DFT results

1. brownmillerite Sr₂In₂O₅ (space group Ima2): GW (G0W0@HSE06) theoretical Eg 3.23 eV
2. PbF4 (space group I4/mmm): r²SCAN with spin–orbit coupling r2SCAN+SOC band gap 2.72 eV
3. Ca₃Rh₂As₄ (space group C2/m): DFT-r2SCAN interband imaginary permittivity ε″ at 0.5 eV 39, interband imaginary permittivity ε″ at 0.75 eV 34, interband imaginary permittivity ε″ at 1 eV 29, interband imaginary permittivity ε″ at 1.25 eV 23, interband imaginary permittivity ε″ at 1.5 eV 20, interband imaginary permittivity ε″ at 2 eV 14
4. PtSi(011) on XeF₄(100): r²SCAN+rVV10 (remark: this method failed a lab check: work of separation) work of separation 5.97 J/m²
5. calcite lutetium orthoborate (space group R3̄c): full matrix elements in PBEsol, on HSE06's bands mobility of electrons from a full-matrix-element calculation 55 cm2/V·s
6. MgNbZnIn (space group Pmmm): DFT-r2SCAN G 68.0 GPa, Young's modulus of elasticity 167 GPa, Poisson's ratio ν 0.23, ρ 6.88 g cm⁻³, bulk modulus 101 GPa, universal anisotropic index 0.15
7. Cr₄RuPd (space group F4̄3m): DFT-r2SCAN Cr 3d PDOS at EF (states/eV/Cr atom) 0.56, Ru 4d PDOS at EF (states/eV/Ru atom) 0.51, Pd 4d PDOS at EF (states/eV/Pd atom) 0.26
8. HfPtGa₂ (space group Cmcm): DFT-r2SCAN Fermi-level density of states 0.30 per eV per atom